Computed values

When triclinic C19H17NS [No. 2] is calculated with r2SCAN+rVV10, the electron density-of-states effective mass is 3.1 m0, the NC (300 K) is 1.4e+20 cm^-3, the splitting between the lowest and second-lowest conduction bands is 0.02 eV, the effective hole mass is 21 m0, the valence-band density-of-states effective mass is 10 m0 and the effective density of states in the valence band at 300 K is 8.5e+20 cm^-3.

We ran r2SCANh on monoclinic Ga3Al3S6TeSe2 [No. 8] (+2% biaxial strain in the (001) plane) and found that its computed Eg is 1.60 eV.